Crystal & Symmetry & Method & Result \\
\hline
InCu$_{4}$Re & F$\bar{4}$3m & HSE06 & unit cell volume (24 atoms) 324.2 Å³ \\
CuCa$_{2}$O$_{3}$ & Immm & r²SCAN & unit cell volume (Z = 2) 148.8 Å³ \\
Rh$_{5}$Hf & Cmmm & PET-OMAD-S (machine-learned potential) & unit cell volume 172.2 Å³; number of atoms in the cell 12 \\
GeSnO$_{4}$ & F$\bar{4}$3m & r²SCAN & unit cell volume 592.8 Å³; number of formula units Z 4 \\
HfSnNa$_{2}$O$_{4}$ & Cm & rev-vdW-DF2 & unit cell volume 249.6 Å³; number of formula units Z 2 \\
ZnMg$_{5}$O$_{6}$ & C2/m & PBEsol & unit cell volume (Z = 2) 225.6 Å³ \\
L12 Pd$_{3}$Fe & Pm$\bar{3}$m & PBE & unit cell volume 58.78 Å³; number of formula units Z 1; volume per atom 14.70 Å³ \\
In$_{6}$Ni$_{5}$Nd$_{7}$Ge$_{3}$ & P$\bar{6}$ & r²SCAN & unit cell volume 464.7 Å³; number of atoms in the cell 21 \\
HfPd$_{6}$Ge$_{4}$ & P$\bar{6}$m2 & PBEsol & unit cell volume (Z = 1) 171.4 Å³ \\
NiB$_{2}$ & P6$_{3}$/mmc & rVV10 & unit cell volume (Z = 2) 49.03 Å³ \\
GaAl$_{2}$Li$_{4}$BSe$_{8}$ & C2 & r²SCAN & unit cell volume 698.1 Å³; number of atoms in the cell 32 \\
CoP$_{2}$ & Pa$\bar{3}$ & PBEsol & unit cell volume (12 atoms) 154.4 Å³ \\
NiCl$_{2}$ & Fd$\bar{3}$m & r2SCAN+U+rVV10 & unit cell volume 949.0 Å³; number of formula units Z 16; volume per atom 19.77 Å³ \\
CdTlLiTe$_{2}$ & C2/m & r2SCAN+rVV10 & unit cell volume 613.0 Å³; number of formula units Z 4; volume per atom 30.65 Å³ \\
RhMgSb & Pnma & r²SCAN & unit cell volume 232.3 Å³; number of atoms in the cell 12; volume per atom 19.36 Å³ \\
Bi$_{4}$Sb$_{2}$Se$_{9}$ & Cm & GFN1-xTB (tight binding) & unit cell volume 769.7 Å³; number of formula units Z 2 \\